crystal; symmetry; theory; remark; result
BaAlBO3F2; P-62c, hexagonal; PBEsol; -; "unit cell volume 191.1 Å³; number of atoms in the cell 16"
Co2NiAl; P4/mmm, tetragonal; HSE06; -; "unit cell volume 46.99 Å³; number of formula units Z 1"
AlNi5; Cmmm; r2SCAN; doubtful; "unit cell volume 129.7 Å³; number of formula units Z 2; volume per atom 10.81 Å³"
Na7LiS4; Pm, monoclinic; r2SCAN; -; "unit cell volume 241.9 Å³; number of formula units Z 1"
InAl3As4; Amm2, orthorhombic; r2SCAN; -; "unit cell volume 386.7 Å³; number of formula units Z 2"
Ba3SrCu4O6; P1, triclinic; r2SCAN; -; unit cell volume (14 atoms) 285.6 Å³
InAl2As3; I-4m2, tetragonal; GFN1-xTB (tight binding); doubtful: it relaxed to a cell whose proportions differ from the given one's by over 8%; "unit cell volume 275.4 Å³; number of formula units Z 2"
MgCu2O3; Cmc21, orthorhombic; CHGNet 0.3.0 (machine-learned potential); -; "unit cell volume 278.5 Å³; number of formula units Z 4"
La2AsBi; R-3m, rhombohedral; revTPSS; -; "unit cell volume (hexagonal axes) 388.1 Å³; number of formula units Z 3"
Hg5S3Se2; R-3m, rhombohedral; MACE-MPA-0 (machine-learned potential); -; "unit cell volume (hexagonal axes) 688.6 Å³; number of formula units Z 3; volume per atom 22.95 Å³"
NiSO4; Cmcm, orthorhombic; r2SCAN+U; -; "unit cell volume 257.0 Å³; number of formula units Z 4"
Pd7AlGe2; I4/mmm, tetragonal; PET-MAD-S 1.6 (machine-learned potential); -; unit cell volume (Z = 2) 311.2 Å³
BeZn8As6; P-1; r2SCAN; -; "unit cell volume 588.6 Å³; number of formula units Z 2"
Sc2NAs; P3m1; PET-OMat-S (machine-learned potential); -; "unit cell volume 81.25 Å³; number of formula units Z 1"
CsAgSi2; P42/mmc, tetragonal; r2SCAN; -; "unit cell volume (Z = 2) 391.2 Å³; volume per atom 48.90 Å³"
CaCd2AsSb; P3m1, trigonal; PET-OMat-S (machine-learned potential); -; unit cell volume (Z = 1) 135.6 Å³